| Formula | Symmetry | Theory | Result | measured |
|---|---|---|---|---|
| K2TlPdF6 | C2/m | HSE06 hybrid DFT | theoretical lowest direct bandgap 2.27 eV | - |
| CaFe(NO)(CN)5·4H2O | P-1, no. 2 | r2SCAN+rVV10 | theoretical lowest direct bandgap 2.70 eV | - |
| V2Sn | I4/mmm, no. 139 | r2SCAN meta-GGA | theoretical lowest direct bandgap 0.71 eV; theoretical band gap with SOC 0.53 eV | - |
| TlCuIrBr6 | C2, no. 5 | HSE06 hybrid DFT | theoretical lowest direct bandgap 1.30 eV | - |
| alpha-Zn3P2 | P42/nmc | HSE06 hybrid DFT | theoretical lowest direct bandgap 1.17 eV; crystallographic density D_x 4.58 g/cm3 | band gap 1.5 eV (tetragonal, direct), density 4.55 g/cm³ (tetragonal D5_9 type) |
| RbScTe2 | P6_3/mmc, no. 194 | HSE06 hybrid DFT | theoretical lowest direct bandgap 2.28 eV; theoretical band gap with SOC 1.30 eV; theoretical smallest direct gap including spin–orbit coupling (SOC) 1.96 eV | - |
| Ag4SiS4 | C2, no. 5 | HSE06 hybrid DFT | theoretical lowest direct bandgap 1.78 eV; theoretical band gap with SOC 1.34 eV | - |
| K3La2CeTe6 | C2/m | HSE06 hybrid DFT | theoretical lowest direct bandgap 2.59 eV | - |